Simulation summary

CuPtNi2Al2 in No. 38 was studied in SCAN+rVV10, where its density of states within about 0.2 eV of the Fermi energy equals 0.403 states/eV per atom.